{"formula": "YCuOSe", "sg": "P4/nmm", "xc": "r²SCAN+SOC", "undoped Seebeck coefficient with scattering by density of states (900 K) [μV/K]": -947}
{"formula": "BaPdO3", "sg": "P63mc", "xc": "r²SCAN+SOC", "undoped Seebeck coefficient with scattering by density of states (900 K) [μV/K]": 409}
{"formula": "Ag2BeSnSe4", "sg": "I-42m", "xc": "HSE06+SOC", "undoped Seebeck coefficient with scattering by density of states (600 K) [μV/K]": -541, "undoped Seebeck coefficient with scattering by density of states (900 K) [μV/K]": -359}
{"formula": "AgZn2GaSe4", "sg": "Pm", "xc": "HSE06+SOC", "undoped Seebeck coefficient with scattering by density of states (300 K) [μV/K]": -892, "undoped Seebeck coefficient with scattering by density of states (600 K) [μV/K]": -466, "undoped Seebeck coefficient with scattering by density of states (900 K) [μV/K]": -316}